Computed values

r2SCAN+rVV10 run on ThCd3P2Se2 (space group R3m), elements: metals finished: minimum anti-site pair energy = 1.29 eV
DFT (r2SCAN) run on orthorhombic TiGe (space group Pnma) finished: minimum anti-site pair energy = 4.15 eV
r2SCAN+rVV10 run on rock-salt tin telluride (space group Fm-3m) finished: minimum anti-site pair energy = 1.56 eV
DFT (r2SCAN) run on tetragonal CuIn2AsS2 (space group I-4m2) finished: minimum anti-site pair energy = 0.44 eV
DFT (r2SCAN) run on hexagonal HfMnNi6 (space group P6_3/mmc) finished: minimum anti-site pair energy = -0.37 eV